First-principles data

Q: What does WC give for MnFe₂Si [Fm3̄m] (remark: other calculations of this phase find no net moment)?
A: The total magnetic moment is 3.00 μB/formula unit.

Q: What does r2SCAN+rVV10 give for C₁₄H₂₆AuF₆N₁₀Ni₂O₄P [P1̄]?
A: The total magnetic moment is 0.00 μB/formula unit.